Calculated properties

crystal  space group  theory  remark  result
triclinic Sn2Mg4SiGeN8  P1  SevenNet-l3i5 (machine-learned potential)  -  cell volume V (16 atoms) 206.2 Å³
trigonal Ga2S2Se  P-3m1  PBE+D3(BJ)  -  cell volume V 113.3 Å³; number of atoms in the cell 5; volume per atom 22.67 Å³
trigonal Ga2ZnGeO6  P-3m1  r2SCAN+D3(BJ)-ATM  -  conventional cell volume (Z = 1) 110.3 Å³
tetragonal AlK4Ge  P4/nmm  r2SCAN  -  cell volume 610.6 Å³; number of atoms in the cell 12
CaLa2S4  I-42d  r2SCAN+rVV10  -  unit cell volume 650.7 Å³; number of formula units Z 4
monoclinic Mo3HfN4  C2/m  MACE-MPA-0 (machine-learned potential)  -  unit-cell volume 170.2 Å³; number of formula units Z 2
rhombohedral Ta3HfC3Si  R3m  r2SCAN  -  conventional cell volume (hexagonal axes, Z = 3) 309.3 Å³
triclinic GaAgMgSe2S  P1  r2SCAN  -  cell volume (Z = 2) 290.8 Å³; volume per atom 24.23 Å³
monoclinic TiTaN2  Cm  r2SCAN  -  cell volume V (Z = 4) 201.0 Å³
Na2HgPb  F-43m  r2SCAN  -  volume of the conventional unit cell (Z = 4) 399.5 Å³
rhombohedral MnHgF6  R-3  r2SCAN+U  -  volume of the conventional unit cell (hexagonal axes) 318.7 Å³; number of formula units Z 3
rhombohedral Zn3Hg2S5  R3m  PBEsol  -  unit cell volume (hexagonal axes) 645.4 Å³; number of atoms in the cell 30
monoclinic In2Bi2Sr3BaS10  Cm  PBEsol  -  volume of the unit cell (36 atoms) 896.2 Å³
cubic gallium phosphide  -  GFN1-xTB (tight binding)  -  unit-cell volume 180.5 Å³; number of atoms in the cell 8
trigonal Mn6N  P-31m  PBEsol  -  unit cell volume 68.03 Å³; number of atoms in the cell 7
monoclinic AlInSe2  C2/c  PET-OMat-S (machine-learned potential)  -  unit-cell volume 458.8 Å³; number of formula units Z 4; volume per atom 28.68 Å³
BiPd4Te7  R3  r2SCAN  -  cell volume (hexagonal axes) 892.4 Å³; number of formula units Z 3
HgIrCl6  C2  vdW-DF-cx  doubtful  conventional cell volume 394.4 Å³; number of formula units Z 2
tetragonal Au3Sc2Ca  P4/mmm  PBEsol  -  volume of the conventional unit cell 121.0 Å³; number of atoms in the cell 6
orthorhombic PdCs2Cl4F  Cmmm  r2SCAN  -  volume of the unit cell 1000 Å³; number of formula units Z 4; volume per atom 31.26 Å³
Ag3PtCu2Al10  Amm2  PBEsol  -  conventional cell volume (Z = 2) 487.9 Å³
Sn2CP4  Aea2  PET-OMat-S (machine-learned potential)  -  volume of the unit cell 720.6 Å³; number of atoms in the cell 28
cubic GaNiPdTi  F-43m  LDA  -  cell volume V (Z = 4) 211.0 Å³
Ca2CdO3  P-3m1  PBEsol  -  unit cell volume (6 atoms) 79.86 Å³